When RbNaThCl6 (space group P-31c) is calculated with DFT-HSE06, the calculated minimum direct band gap is 6.83 eV, the calculated SOC-corrected band gap is 6.73 eV and the calculated spin-orbit-corrected direct band-gap energy is 6.73 eV.

When Sc3NiN (space group Cmcm) is calculated with DFT-r2SCAN, the orbital-resolved DOS at EF for Sc 3d (eV⁻¹ per Sc atom) is 0.74, the orbital-resolved DOS at EF for Ni 3d (eV⁻¹ per Ni atom) is 0.30 and the orbital-resolved DOS at EF for N 2p (eV⁻¹ per N atom) is 0.061.

We ran r²SCAN+rVV10 on ZrTe2S6 (space group C2/m) and found that its average Zr Bader charge is 2.18 e, its average Te Bader charge is 1.28 e and its average S Bader charge is -0.79 e.

When CoSi (space group P6_3/mmc) is calculated with PBEsol+DMFT, the largest local d moment surviving at long times in the paramagnet is 0.086 Bohr magnetons, the largest instantaneous d-shell moment m_inst is 1.325 Bohr magnetons and the ratio of the quasiparticle effective mass to the band mass is 1.238.

We ran r²SCAN with HSE06 band edges on interstitial C in Al3BC3 (space group P63cm) (in the growth that favours it most) and found that its formation energy in the +2 charge state with the Fermi level at the valence band maximum is 2.82 eV, its formation energy in the +1 charge state with the Fermi level at the valence band maximum is 3.30 eV, its formation energy in the 0 charge state with the Fermi level at the valence band maximum is 5.02 eV, its formation energy in the -1 charge state with the Fermi level at the valence band maximum is 6.07 eV and its formation energy in the -2 charge state with the Fermi level at the valence band maximum is 7.15 eV.

We ran DFT-r2SCAN on La5Rh2 (space group C2/c) and found that its average La Bader charge is 0.80 e and its average Rh Bader charge is -2.01 e.

When Dy3CuSiS7 (space group P6_3) is calculated with DFT-r2SCAN, the ΔHf is -1.78 eV atom⁻¹.

When CuMnP2Se6 (space group P1) is calculated with r²SCAN+rVV10, the density is 4.80 g/cc, the energy relative to the most stable decomposition products is 3 meV/atom, the cohesive energy Ec is 3.41 eV atom⁻¹ and the density of states at the Fermi energy is 0.19 per eV per atom.

Experimentally, TiO2 (anatase, I41/amd) has a surface electron affinity of 4.2 eV. We ran DFT-HSE06 on a (100)-oriented surface of anatase TiO2 (space group I4_1/amd) (TiO2 termination above TiO2, from the bulk band edges) and found that its surface EA is 4.61 eV.

Measurements on Cs2O3 (I-43d) find a formation enthalpy of -126 kcal/mol. We ran DFT-r2SCAN on Cs4(O2)3 (space group P1) and found that its ΔHf is -1.03 eV atom⁻¹.

When N incorporated on the Se sublattice in Cu2MgSiSe3S (space group Cm) (4b lattice site, (x, y, z) = (0.12, 0.23, 0.74), growth limit where this defect forms most easily) is calculated with r²SCAN with HSE06 band edges (remark: further charges may be stable), the energy of defect formation with the Fermi level at the gap centre is 2.16 eV.

When K incorporated on the Ba sublattice in ordered Ba1.5Sr1.5SbN (space group P6_3/mmc) is calculated with DFT-HSE06, the acceptor ionization energy (0/-) is 0.00 eV and the transition level ε(0/-) measured down from the CBM is 1.34 eV.